1. I2 O1 Sr2 [Ibam]: r²SCAN unit-cell volume (Z = 4) 643.2 Å³, volume per atom 32.16 Å³